DFT results

Calculations on Ba₆P₃O in Cmc2₁, #36 with r2SCAN+rVV10 yield a unit cell volume (Z = 4) of 1445 Å³.
Calculations on Bi₂O₂Te in I4/mmm, #139 with MACE-MPA-0 (machine-learned potential) yield a unit cell volume of 205.7 Å³, a number of atoms in the cell of 10 and a volume per atom of 20.57 Å³.
With PET-OMAD-S (machine-learned potential), we obtain for Bi5SbAs6 in Cm a volume of the conventional unit cell of 650.9 Å³ and a number of atoms in the cell of 24.
With DFT-PBEsol, we obtain for MoTiSi₂ in R3̄m, #166 a cell volume V (hexagonal axes, Z = 3) of 186.8 Å³ and a volume per atom of 15.56 Å³.
With PET-OMat-S+D3(BJ) (machine-learned potential), we obtain for CsKNaUCl6 in F-43m a unit-cell volume (Z = 4) of 1271 Å³.
Calculations on NaCrGe₂O₆ in C2/c, #15 with r2SCAN+U yield a unit-cell volume (Z = 4) of 457.2 Å³.
With OFR2, we obtain for Ga₂AsTe in R3̄m, #166 a volume of the conventional unit cell (hexagonal axes, Z = 3) of 254.3 Å³.
Calculations on Ca₄AuZn in P4/mmm, #123 with MACE-MPA-0 (machine-learned potential) yield a conventional cell volume (6 atoms) of 181.9 Å³.
Calculations on B2 LuZn in Pm-3m with WC yield a unit cell volume of 39.41 Å³, a number of atoms in the cell of 2 and a volume per atom of 19.70 Å³.
With DFT-r2SCAN, we obtain for Ba3Sn3N4 in P21/c a volume of the unit cell of 1029 Å³ and a number of atoms in the cell of 40.
Calculations on LaCu5Si in I4/mcm with DFT-r2SCAN yield a volume of the conventional unit cell (28 atoms) of 440.2 Å³.
Calculations on Sc₆Ru₂Li₃Ag in I4mm, #107 with PET-OMat-S (machine-learned potential) yield a unit-cell volume of 474.1 Å³ and a number of atoms in the cell of 24.
Calculations on wurtzite InAs in P6₃mc, #186 with PET-MAD-S 1.6 (machine-learned potential) yield a volume of the unit cell (Z = 2) of 113.7 Å³ and a volume per atom of 28.42 Å³.
Calculations on YAl₂N₃ in P3̄m1, #164 with SevenNet-l3i5 (machine-learned potential) yield a cell volume (Z = 1) of 62.25 Å³ and a volume per atom of 10.38 Å³.
With DFT-r2SCAN, we obtain for Ga₅B₂N₇ in R3m, #160 a unit cell volume (hexagonal axes, Z = 3) of 415.1 Å³.
Calculations on NbNiGe in P6₃mc, #186 with DFT-r2SCAN yield a unit cell volume of 86.73 Å³ and a number of atoms in the cell of 6.
Calculations on LaSc₂InN₄ in P4/mmm, #123 with DFT-r2SCAN yield a volume of the unit cell (8 atoms) of 111.0 Å³.
Calculations on LaVO₂F in Pnma, #62 with r2SCAN+U yield a unit-cell volume (20 atoms) of 265.4 Å³.
With optB88-vdW, we obtain for ordered Cd₀.₅Zn₀.₅S in R3m, #160 a volume of the conventional unit cell (hexagonal axes) of 549.2 Å³ and a number of atoms in the cell of 24.
With r2SCAN+rVV10, we obtain for GeSe in Pmmn, #59 a unit cell volume of 90.12 Å³ and a number of formula units Z of 2.
Calculations on SnGeSeTe in P2₁/m, #11 with r2SCAN+rVV10 yield a cell volume of 225.3 Å³ and a number of formula units Z of 2.
With vdW-DF3-opt2, we obtain for Zr₄PSCl₄ in P3̄m1, #164 a conventional cell volume (Z = 1) of 211.0 Å³.
With DFT-r2SCAN, we obtain for Na₃LiGa₄C₄ in P6̄m2, #187 a unit cell volume (12 atoms) of 176.0 Å³.
Calculations on CdSiBi₂ in P4̄m2, #115 with PET-MAD-S 1.6 (machine-learned potential) yield a unit cell volume (Z = 1) of 115.0 Å³.
Calculations on ThXeO₄F₄ in F4̄3m, #216 with r2SCAN+rVV10 yield a unit cell volume of 1241 Å³ and a number of formula units Z of 4.
Calculations on Hf(CN₂)₂ in P4₂/mnm, #136 with DFT-PBE yield a conventional cell volume of 244.2 Å³, a number of atoms in the cell of 14 and a volume per atom of 17.44 Å³.
With SevenNet-0 (machine-learned potential), we obtain for K₂AlGaTe₄ in I4̄2m, #121 a unit cell volume of 539.8 Å³ and a number of atoms in the cell of 16.
With rev-vdW-DF2, we obtain for PtSeSO8 in Cm a unit cell volume (22 atoms) of 306.8 Å³.
Calculations on TiAl2 in I4/mmm with RPBE yield a unit cell volume (Z = 2) of 99.72 Å³ and a volume per atom of 16.62 Å³.
Calculations on AgAl₃ in Pmmn, #59 with DFT-r2SCAN yield a cell volume V (Z = 2) of 129.4 Å³.
With WC, we obtain for zinc-blende ZnO a unit cell volume of 93.69 Å³ and a number of atoms in the cell of 8.
Calculations on LaAuGa₂ in R3̄m, #166 with vdW-DF2 yield a volume of the unit cell (hexagonal axes, Z = 3) of 298.0 Å³.